DFT results

| crystal | space group | case | functional | remark | result |
|---|---|---|---|---|---|
| Cu2HgSnTe3S | Cm | - | r2SCAN | - | compression modulus 52 GPa |
| tetragonal YSc(AsO₄)₂ | I4̄m2 | holes | HSE06 + spin-orbit coupling | - | absolute Seebeck coefficient S(T = 300 K) at doping level N = 1e+18 cm⁻³ 720 μV K⁻¹; absolute Seebeck coefficient S(T = 300 K) at doping level N = 1e+19 cm⁻³ 522 μV K⁻¹; absolute Seebeck coefficient S(T = 300 K) at doping level N = 1e+20 cm⁻³ 328 μV K⁻¹; absolute Seebeck coefficient S(T = 300 K) at doping level N = 1e+21 cm⁻³ 161 μV K⁻¹ |
| monoclinic Rb₃PaV₂Te₆ | C2/m | - | r2SCAN+rVV10 | - | electron effective mass for density of states calculations 14 m₀; effective density of states in the conduction band at 300 K 1.3e+21 per cm³; energy of the next same-spin conduction band above the lowest conduction band 0.22 eV; energy separation to the opposite-spin conduction band minimum 0.34 eV; effective hole mass 15 m₀; density of states effective mass of holes 11 m₀ |
| monoclinic NaTlCuCl₆ | C2 | - | r2SCAN+rVV10 shifted to the HSE06 gap | - | static index of refraction (electronic only) 1.85; ε_inf 3.42; optical constant n at 589 nm 1.90; zero-frequency electronic birefringence Δn(0) 0.149; Δn(589 nm) 0.178; Abbe number Vd 22 |
| trigonal GaAl₂P₃ | P3m1 | at 1 GPa | PET-MAD-S 1.6 (machine-learned potential) | - | V/N 20.2 Å³/atom |
| hexagonal barium iodide | - | - | r2SCAN+rVV10 and r2SCAN | - | maximum e33 over all directions 0.43 C m⁻²; highest longitudinal piezoelectric charge constant d 22.0 pC/N; largest shear piezoelectric modulus d 43.9 pC/N; hydrostatic piezoelectric strain coefficient (magnitude) 0.0 pC/N; maximum longitudinal piezoelectric voltage coefficient g33* 202 mV m/N; largest squared electromechanical coupling coefficient for thickness vibration 4.7 % |
| rhombohedral La₈Ir₃ | R3̄ | - | r2SCAN | - | ħω_p 1.81 eV; rms band velocity at the Fermi level 1.91 ×10⁵ m/s; ρλ 31.7 ×10⁻¹⁶ Ω m²; smallest principal plasma frequency 1.75 eV; largest intraband plasma frequency 1.84 eV; resistivity × MFP along the best axis 31.2 ×10⁻¹⁶ Ω m² |
| monoclinic Ca₂HfSnO₆ | P2₁/c | holes | r2SCAN + spin-orbit coupling | - | (PF/τ)_max (300 K) 20 ×10¹⁰ W/(m K² s); (PF/τ)_max (600 K) 24 ×10¹⁰ W/(m K² s); (PF/τ)_max (900 K) 25 ×10¹⁰ W/(m K² s) |
| monoclinic Tl₂Hg₂UI₆ | C2/m | - | r2SCAN+rVV10 | - | electron band mass 19.00 m₀ |
| tetragonal ordered NbW₀.₂₅Mo₀.₇₅ | I4/mmm | I4/mmm order with 50% unlike pairs | PET-MAD-S 1.6 (machine-learned potential) | - | shear modulus (VRH average) 59.43 GPa; polycrystalline Young's modulus (Hill) 157.5 GPa; maximum phonon frequency at Γ (simulation cell) 222.8 1/cm; energy difference ΔE with respect to the P4/mmm ordered configuration 6.118 meV/atom; isotropic Poisson ratio (VRH) 0.325; longitudinal wave speed cL in a polycrystal 4.702 km s⁻¹ |
| orthorhombic V₄AlSn | Cmmm | - | r2SCAN | - | highest magnetic moment on any atom 1.40 Bohr magnetons; magnetisation μ0M 0.00 T; modulus of the electron spin polarization P(EF) 0.00 %; energy of the lowest non-ferromagnetic order relative to the ferromagnetic state -31 meV per magnetic atom |
| Rb4PdSi2O7 | P-1 | - | r2SCAN | - | electron effective mass along an axis tilted 10 degrees from [011] 1.6 m₀; effective mass of conduction electrons along a direction inclined 11° to the reciprocal lattice vector a* 7.1 m₀ |
| triclinic C₂₄H₄₂As₂Cl₂Pd | P1̄ | - | r2SCAN+rVV10 | - | EFG Vzz (As) -13.8 ×10²¹ V/m²; arsenic electric field gradient (EFG) asymmetry parameter 0.13; As quadrupolar coupling magnitude 104 MHz; highest ν_NQR(As) 52.1 MHz; EFG Vzz (Cl) 19.0 ×10²¹ V/m²; chlorine electric field gradient (EFG) asymmetry parameter 0.11 |
| monoclinic Na₈Ga₂O₇ | P2₁/c | Co substitutional on Ga, site 4e at 0.19 0.72 0.15 | r2SCAN with HSE06 band edges | - | emission bandwidth at 300 K for electron capture by a center of charge +1 0.65 eV |
| ScPtSn | P-62c | - | r2SCAN | - | electronic density of states N(EF) with SO coupling 0.36 per eV per atom |
| hexagonal TaFe₂ | P6₃/mmc | - | r2SCAN | - | highest magnetic moment on any atom 2.54 Bohr magnetons; magnetisation μ0M 1.24 T; modulus of the electron spin polarization P(EF) 35 %; energy of the lowest non-ferromagnetic order relative to the ferromagnetic state 43 meV per magnetic atom |
| tetragonal Sc₂CrIr₅B₂ | P4/mbm | - | r2SCAN | - | V/N 13.4 Å³/atom |
| tuite (tricalcium phosphate) | - | - | r2SCAN | - | P 3p electron count per atom (filled states) 1.0; normalized first moment of the occupied P 3p projected density of states about the VBM -4.80 eV; O 2p electron count per atom (filled states) 5.2; normalized first moment of the occupied O 2p projected density of states about the VBM -2.46 eV |
| orthorhombic Ra₃PuSe₇ | Imm2 | - | r2SCAN+rVV10 shifted to the HSE06 gap | - | calculated energy difference ΔE (absorption onset minus band gap) 0.27 eV; optical absorption edge at 10 μm⁻¹ (direct transitions only) 1.67 eV; direct absorption coefficient at 589 nm 9.8 per μm; ideal solar cell efficiency for a 0.5 μm thick absorber with direct absorption only 25.4 % |
| tetragonal HfZr₂AgN | P4/mmm | - | r2SCAN | - | elastic constant C11 304 GPa; elastic constant C12 78.0 GPa; elastic constant C13 88.9 GPa; elastic constant C33 311 GPa; elastic constant C44 80.6 GPa; elastic constant C66 69.6 GPa |
| Pd(001) on TiO2-ended BaTiO3(001) (cubic perovskite structure) | - | - | r2SCAN+rVV10 | this method failed a lab check: a work of adhesion's change between two substrates | work of interfacial separation per unit area 1.58 J/m2; effective work of adhesion min(W_sep, 2γ_metal) 1.58 J/m2; angle of contact 104 deg |
| MgZrN2 | I41/amd | interstitial H, in the growth that favours it most | r2SCAN with HSE06 band edges | - | defect formation energy at the valence band maximum (q = +1) -0.12 eV; defect formation energy at the valence band maximum (q = 0) 1.48 eV |
| monoclinic AuTa₂Se₆ | C2/m | - | r2SCAN+rVV10 | - | real relative permittivity (n² − k²) at 633 nm 12; optical dielectric constant (imaginary part, 633 nm) 7.7 |
| monoclinic Ca₄MgZnO₆ | C2/m | - | rigid-ion Morse (force field) | - | compression modulus 131 GPa |